{"formula": "Na₂MnCl₄", "sg": "Pbam, no. 55", "case": "double counting: following, kelvin: 600", "xc": "PBEsol+DMFT at 600 K", "magnetic ions' share of the states at the poorer edge of the gap by DMFT, taken as 0 if there is no gap or a wide band sets it [%]": 0.0, "mean lasting moment of the Mn atoms by DMFT [μB]": 4.9}
{"formula": "Fe₇C₃", "sg": "P6₃mc, no. 186", "xc": "PBEsol+DMFT at 600 K with a fixed double counting", "magnetic ions' share of the states at the poorer edge of the gap by DMFT, taken as 0 if there is no gap or a wide band sets it [%]": 0.0}